{"compound": "V4C3S", "space_group": "P63/mmc", "method": "r2SCAN", "net moment [μB/atom]": 0.00}
{"compound": "tetragonal magnesium indium telluride", "space_group": "I4/m", "method": "PBEsol", "remark": "doubtful", "mean electronic relative permittivity": 10.27, "long-wavelength refractive index (mean over directions)": 3.204}
{"compound": "monoclinic LiCaMnCl5", "space_group": "C2/c", "method": "r2SCAN+U+rVV10 shifted to the HSE06 gap", "onset of direct absorption at 1 per μm [eV]": 6.09, "calculated onset above band gap [eV]": 0.15, "onset of direct absorption at 10 per μm [eV]": 6.73, "direct absorption at 589 nm [per μm]": 0.00, "efficiency of an ideal solar cell 0.5 μm thick by direct absorption [%]": 0.0}
{"compound": "Sc6AlGaO2", "space_group": "Fmmm", "system": "-1.5% uniaxial strain along [010], other dimensions held", "method": "r2SCAN", "mean distance to the nearest neighbour [Å]": 2.343, "shortest distance from Ga to its first shell of neighbours [Å]": 3.035, "longest distance from Ga to its first shell of neighbours [Å]": 3.283}